Calculated properties

We ran r2SCAN+rVV10 on the (10-1) C24H28B2CaN16O2 surface (space group No. 2) (H termination above H and HN) and found that its surface energy is 0.15 J/m².